First-principles data

* MgCd2S3 in Imm2, S interstitial (S_i), in the growth that favours it most: r2SCAN with HSE06 band edges defect formation energy at mid-gap 1.53 eV
* SrAlF5 in P21/c, H interstitial (H_i), in the growth that favours it most: r2SCAN with HSE06 band edges defect formation energy at mid-gap 1.35 eV
* CdSiAsP in I212121, As vacancy defect (Vac_As), in the growth that favours it most: r2SCAN with HSE06 band edges (remark: further charges may be stable) defect formation energy at mid-gap 2.19 eV
* SiSe2 in P21/c, Se vacancy defect (Vac_Se), site 4e at 0.49 0.19 0.73, in the growth that favours it most: r2SCAN+rVV10 with HSE06 band edges defect formation energy at mid-gap 1.28 eV
* Sr2Zn2O2SeS in P3m1, Zn vacancy, site 1c at 2/3 1/3 0.26, in the growth that favours it most: r2SCAN with HSE06 band edges defect formation energy at mid-gap 2.01 eV
* CuGaTeS in Cc, Si-for-Ga substitution (Si_Ga), in the growth that favours it most: r2SCAN with HSE06 band edges defect formation energy at mid-gap 0.91 eV
* chalcopyrite AgInSe2 in I-42d, interstitial Ag, in the growth that favours it most: r2SCAN+rVV10 with HSE06 band edges defect formation energy at mid-gap 0.63 eV
* BiSb3Te6 in Cm, antisite Sb on the Bi sublattice (Sb_Bi), in the growth that favours it most: r2SCAN+rVV10 with HSE06 band edges defect formation energy at mid-gap -0.06 eV
* SrAu2SnSe4 in I222, H interstitial (H_i), in the growth that favours it most: r2SCAN+rVV10 with HSE06 band edges defect formation energy at mid-gap 1.13 eV
* Y3ONS2 in C2/m, Mg-for-Y substitution (Mg_Y), site 4i at 0.2 0 0.67, in the growth that favours it most: r2SCAN with HSE06 band edges (remark: further charges may be stable) defect formation energy at mid-gap 1.49 eV
* Ca4GeN4 in P21/c, La-for-Ca substitution (La_Ca), site 4e at 0.05 0.08 0.38, in the growth that favours it most: r2SCAN with HSE06 band edges defect formation energy at mid-gap -0.16 eV
* ZnIn2Se2S2 in P1, Fe-for-Zn substitution (Fe_Zn), in the growth that favours it most: r2SCAN+rVV10 with HSE06 band edges defect formation energy at mid-gap 0.18 eV
* hexagonal CdTe, Cd interstitial (Cd_i), in the growth that favours it most: r2SCAN+rVV10 with HSE06 band edges (remark: further charges may be stable) defect formation energy at mid-gap 1.27 eV
* W7MoSe16 in P-6m2, H interstitial (H_i), in the growth that favours it most: r2SCAN+rVV10 with HSE06 band edges defect formation energy at mid-gap 1.70 eV
* CuHg2AlSe4 in I-4, N-for-Se substitution (N_Se), in the growth that favours it most: r2SCAN+rVV10 with HSE06 band edges defect formation energy at mid-gap 3.06 eV
* CuPt-type In0.5Ga0.5P, Dy replacing In, growth conditions giving the lowest defect formation energy: r2SCAN with HSE06 band edges defect formation energy at mid-gap 2.03 eV
* Ca5Al2Sb6 in Pbam, Sn on Sb's site, site 4h at 0.02 0.4 0.5, in the growth that favours it most: r2SCAN+rVV10 with HSE06 band edges defect formation energy at mid-gap 0.35 eV
* Cu2ZnSnS4 in Pmn21, Zn vacancy, in the growth that favours it most: r2SCAN with HSE06 band edges (remark: further charges may be stable) defect formation energy at mid-gap 1.26 eV
* IrPTe in Pbca, Te vacancy defect (Vac_Te), in the growth that favours it most: r2SCAN with HSE06 band edges (remark: further charges may be stable) defect formation energy at mid-gap 2.92 eV
* MgHg2CdTe4 in I-42m, In-for-Cd substitution (In_Cd), in the growth that favours it most: r2SCAN+rVV10 with HSE06 band edges defect formation energy at mid-gap -0.08 eV
* Ge3Sb2O9 in P63/m, Sn-for-Sb substitution (Sn_Sb), in the growth that favours it most: r2SCAN+rVV10 with HSE06 band edges defect formation energy at mid-gap 1.48 eV
* Mg2ZnSeS2 in Cmc21, Mg vacancy defect (Vac_Mg), in the growth that favours it most: r2SCAN with HSE06 band edges defect formation energy at mid-gap 1.69 eV
* BaY4Si5O17 in P21/m, K-for-Ba substitution (K_Ba), in the growth that favours it most: r2SCAN with HSE06 band edges (remark: further charges may be stable) defect formation energy at mid-gap -0.64 eV
* CuZn3InS5 in P1, Nd on In's site, site 1a at 1.0 0.6 0.2, in the growth that favours it most: r2SCAN with HSE06 band edges defect formation energy at mid-gap 1.20 eV